rhombohedral indium tin antimonide (InSn$_{3}$Sb) (R$\bar{3}$m) / r²SCAN+rVV10 / cell volume V (hexagonal axes, Z = 6): 1048 Å³
wurtzite InN (P63mc) / PBEsol / cell volume V (Z = 2): 61.88 Å³
tetragonal intermetallic Cd$_{3}$Pt$_{4}$Cu (I4/mmm) / PET-OMAD-S (machine-learned potential) / cell volume V: 253.3 Å³ / number of formula units Z: 2
SrY2H8 (P4/mmm) / SevenNet-l3i5 (machine-learned potential) / cell volume V: 160.8 Å³ / number of formula units Z: 1
defect chalcopyrite manganese gallium selenide / r2SCAN / cell volume V: 352.6 Å³ / number of atoms in the cell: 14
monoclinic titanium platinum nickel silicide (Ti$_{3}$Pt$_{2}$NiSi$_{3}$) (Cc) / r2SCAN / cell volume V (Z = 4): 575.9 Å³
tetragonal lanthanum tin lead germanide (La$_{4}$SnPbGe$_{4}$) (P4/m) / PBEsol / cell volume V: 258.1 Å³ / number of formula units Z: 1 / volume per atom: 25.81 Å³
monoclinic nickel silicide (Ni$_{7}$Si$_{3}$) (C2/m) / revTPSS / cell volume V: 209.2 Å³ / number of atoms in the cell: 20 / volume per atom: 10.46 Å³
orthorhombic intermetallic Au$_{6}$ZnGa (Cmmm) / PBEsol / cell volume V: 262.0 Å³ / number of atoms in the cell: 16 / volume per atom: 16.37 Å³
hexagonal samarium nickel aluminum oxide (Sm$_{3}$NiAlO$_{7}$) (P6$_{3}$) / r2SCAN / cell volume V: 303.6 Å³ / number of atoms in the cell: 24 / volume per atom: 12.65 Å³
cubic rubidium chromium fluoride (Rb$_{3}$CrF$_{6}$) (Fm$\bar{3}$m) / PET-OMat-S (machine-learned potential) / cell volume V (Z = 4): 781.2 Å³ / volume per atom: 19.53 Å³
ilmenite-type silver antimonate / r2SCAN / cell volume V (hexagonal axes, Z = 6): 415.2 Å³
tetragonal potassium yttrium telluride (KYTe$_{4}$) (P4/nbm) / PBEsol / cell volume V (Z = 2): 395.2 Å³
hexagonal intermetallic SrNi$_{2}$Cu$_{3}$ (P6/mmm) / LAK / cell volume V: 94.66 Å³ / number of formula units Z: 1
chalcopyrite silver indium telluride / HSE06 / cell volume V (16 atoms): 547.2 Å³
Al2GeS (I-42d) / r²SCAN+rVV10 / cell volume V: 347.6 Å³ / number of atoms in the cell: 16 / volume per atom: 21.72 Å³
BOF (P63/m) / r²SCAN+rVV10 / cell volume V: 157.3 Å³ / number of atoms in the cell: 18
rhombohedral intermetallic BaNiIr$_{2}$ (R3m) / r2SCAN / cell volume V (hexagonal axes, 12 atoms): 271.4 Å³ / volume per atom: 22.62 Å³
tetragonal thorium molybdenum oxide (Th$_{7}$Mo$_{2}$O$_{16}$) (I4/mmm) / r2SCAN / cell volume V: 724.5 Å³ / number of atoms in the cell: 50
tetragonal cobalt protactinium oxide (CoPa$_{2}$O$_{6}$) (I4/mmm) / r²SCAN+U / cell volume V: 220.7 Å³ / number of formula units Z: 2 / volume per atom: 12.26 Å³
tetragonal Al$_{5}$P$_{3}$As$_{2}$ (I$\bar{4}$m2) / GFN1-xTB (tight binding) / cell volume V: 429.2 Å³ / number of formula units Z: 2 / volume per atom: 21.46 Å³
monoclinic neodymium manganese rhenium oxide (NdMnReO$_{6}$) (P2$_{1}$) / r2SCAN / cell volume V (18 atoms): 234.0 Å³
tetragonal YLuP$_{4}$C$_{4}$ (P4/m) / r2SCAN / cell volume V (Z = 1): 155.5 Å³ / volume per atom: 15.55 Å³
hexagonal copper rhenium chloride (CuReCl$_{4}$) (P6$_{3}$mc) / r²SCAN+rVV10 / cell volume V: 765.4 Å³ / number of atoms in the cell: 36